Calculations on WBi6O12 (R-3, no. 148) with r²SCAN yield a unit cell volume (hexagonal axes) of 884.1 Å³ and a number of atoms in the cell of 57.

With GGA-PBEsol, we obtain for Al2Ni2Ti (R3m, no. 160) a volume of the conventional unit cell (hexagonal axes) of 197.2 Å³ and a number of atoms in the cell of 15.

With GGA-PBE, we obtain for TiTaAl4 (Imma) a conventional cell volume (24 atoms) of 385.4 Å³.

Calculations on PuCuBaO5 (C2/c, no. 15) with r²SCAN yield a cell volume V (Z = 4) of 503.4 Å³.

With r²SCAN, we obtain for Zn3BaK2F12 (R-3m, no. 166) a cell volume V (hexagonal axes) of 814.3 Å³, a number of formula units Z of 3 and a volume per atom of 15.08 Å³.

With r²SCAN, we obtain for Cu29Be3Ge4 (P31m) a cell volume V of 417.6 Å³ and a number of atoms in the cell of 36.

Calculations on SnAlNb6 (Pm-3, no. 200) with r²SCAN yield a unit-cell volume (8 atoms) of 144.0 Å³.

Calculations on monoclinic MnCuO2 with r2SCAN+D3 yield a cell volume V of 90.48 Å³ and a number of atoms in the cell of 8.

With r2SCAN+rVV10, we obtain for ordered SnSe0.25S0.75 (Pm, no. 6) a unit cell volume (8 atoms) of 202.1 Å³.

Calculations on In2Tl2SeS3 (Fmm2, no. 42) with r2SCAN+rVV10 yield a conventional cell volume of 833.0 Å³ and a number of formula units Z of 4.

Calculations on SnF2 (Fm-3m) with GGA-PBEsol yield a unit cell volume (12 atoms) of 195.0 Å³.

With PET-OMAD-S (machine-learned potential), we obtain for W3Hf3Sb2 (R32, no. 155) a unit cell volume (hexagonal axes, 24 atoms) of 438.9 Å³ and a volume per atom of 18.29 Å³.

With MACE-MPA-0 (machine-learned potential), we obtain for Ni4Fe (I4/m, no. 87) a unit-cell volume (Z = 2) of 111.2 Å³ and a volume per atom of 11.12 Å³.

With GGA-PBEsol, we obtain for In4GaAs4Bi (R3m) a cell volume V (hexagonal axes) of 867.0 Å³ and a number of atoms in the cell of 30.

With r²SCAN, we obtain for CaMg8TcC10N20 (P-3m1, no. 164) a unit cell volume (Z = 1) of 445.2 Å³.

Calculations on CdAu3 (I4/mmm, no. 139) with r²SCAN yield a conventional cell volume (Z = 4) of 288.6 Å³.

With GGA-PBEsol, we obtain for ZnNiZr2Ge2 (Immm, no. 71) a unit cell volume (Z = 2) of 192.5 Å³.

Calculations on ScYNa2Se3S (Pm, no. 6) with GGA-PBEsol yield a unit cell volume of 184.0 Å³ and a number of formula units Z of 1.

Calculations on CaSnO3 (Pnma) with r²SCAN yield a unit-cell volume (20 atoms) of 247.4 Å³.

Calculations on RbC8 (P6/mmm, no. 191) with GGA-PBE yield a unit cell volume of 122.5 Å³, a number of atoms in the cell of 9 and a volume per atom of 13.62 Å³.

With GGA-PBEsol, we obtain for Ge5CSi10 (P1, no. 1) a unit cell volume (Z = 1) of 309.0 Å³.

With vdW-DF-cx, we obtain for AuYSrS3 (Cmcm, no. 63) a unit cell volume of 533.0 Å³ and a number of formula units Z of 4.

Calculations on proustite (Ag3AsS3) with SevenNet-l3i5 (machine-learned potential) (remark: doubtful: it relaxed to a cell whose proportions differ from the given one's by over 8%) yield a unit cell volume (hexagonal axes, 42 atoms) of 970.6 Å³ and a volume per atom of 23.11 Å³.

Calculations on H8N2IBr (P4mm, no. 99) with HSE06+D3 yield a unit cell volume of 152.5 Å³ and a number of atoms in the cell of 12.